Computed values

crystal; symmetry; theory; result
FeMnPd4; Cmmm; DFT (r2SCAN); "Mn-site Vzz -1.39 ×10²¹ V/m²; asymmetry parameter η of the Mn EFG tensor 0.13; Mn quadrupolar coupling magnitude 11.1 MHz; highest NQR transition frequency for Mn 3.32 MHz; Fe-site Vzz -1.89 ×10²¹ V/m²; asymmetry parameter η of the Fe EFG tensor 0.38"
FeMn2NNi; P4/mmm; DFT (r2SCAN); "Ni-site Vzz -2.42 ×10²¹ V/m²; asymmetry parameter η of the Ni EFG tensor 0.00; Ni quadrupolar coupling magnitude 9.48 MHz; highest NQR transition frequency for Ni 4.74 MHz; N-site Vzz 0.20 ×10²¹ V/m²; asymmetry parameter η of the N EFG tensor 0.00"